Se2S (space group C2), N incorporated on the S sublattice / r²SCAN+rVV10 with HSE06 band edges / no. of unpaired e⁻ (charge +1) 0.00 / no. of unpaired e⁻ (charge 0) 1 / no. of unpaired e⁻ (charge -1) 0.00
ZrO2 (space group P42/nmc), interstitial Li / r²SCAN with HSE06 band edges (remark: further charges may be stable) / no. of unpaired e⁻ (charge +1) 0.00 / no. of unpaired e⁻ (charge 0) 1